First-principles data

r²SCAN+U+V (U and V by linear response) predicts that CrAsS3 (space group C2/m) (element: Cr) has a largest moment of an atom by r2SCAN+U+V of 3.06 μB.